With r2SCAN+rVV10, we obtain for cubic Au (111)/cubic Sr3BiN (110) (remark: this method failed a lab check: work of separation) a work of separation per unit area of 1.25 J m-2. Calculations on hexagonal MoS2 (0001)/monoclinic La2SiO5 (010) with r2SCAN+rVV10 yield a work of separation per unit area of 0.37 J m-2, a shortest interatomic distance across the interface of 2.62 angstrom and an interface dipole of 0.18 eV. Calculations on Re(0001) on HfO2(001) (baddeleyite structure) with r2SCAN+rVV10 (remark: this method failed a lab check: a work of adhesion's change between two substrates) yield an interface separation energy of 1.82 J m-2, a metal–substrate work of adhesion Wa (not exceeding 2σ_metal) of 1.82 J m-2 and a contact angle of 116 °. With r2SCAN+rVV10, we obtain for cubic TiN (100)/trigonal BaSb2O6 (11-20) (remark: this method failed a lab check: work of separation) a work of separation per unit area of 2.30 J m-2. Calculations on cubic ThSe (100)/cubic Cu (111), lattice match 3 with r2SCAN+rVV10 yield a work of separation per unit area of 1.67 J m-2, a shortest interatomic distance across the interface of 2.59 angstrom and a work function difference (film minus the substrate) of -2.02 eV. Calculations on rhombohedral GaBO3 (10-11)/hexagonal Na3P (10-10) with r2SCAN+rVV10 yield a work of separation per unit area of 1.14 J m-2, a shortest interatomic distance across the interface of 1.85 angstrom and an interface dipole of 1.37 eV. With r2SCAN+rVV10, we obtain for hexagonal TaB2 (10-12)/rhombohedral CuRhO2 (01-12) (remark: this method failed a lab check: work of separation) a work of separation per unit area of 3.49 J m-2. With r2SCAN+rVV10, we obtain for cubic LaZn (100)/tetragonal ZnAl2Te4 (100) (remark: this method failed a lab check: work of separation) a work of separation per unit area of 1.52 J m-2. With r2SCAN+rVV10, we obtain for rhombohedral Y2C (10-14)/cubic ZnS (110) (remark: this method failed a lab check: work of separation) a work of separation per unit area of 1.42 J m-2. With r2SCAN+rVV10, we obtain for tetragonal FePt (101)/cubic Sr3SnO (111) a work of separation per unit area of 2.49 J m-2, a shortest interatomic distance across the interface of 2.80 angstrom and a work function difference (film minus the substrate) of 1.88 eV. With r2SCAN+rVV10, we obtain for hexagonal MnAs (10-10)/cubic Ag2O (110) (remark: this method failed a lab check: work of separation) a work of separation per unit area of 2.00 J m-2. Calculations on Fm-3m RbI(100) on Cmcm MgTi2O5(110) with r2SCAN+rVV10 yield a work of separation per unit area of 0.47 J m-2, a shortest interatomic distance across the interface of 2.84 angstrom and an interface dipole of -0.49 eV.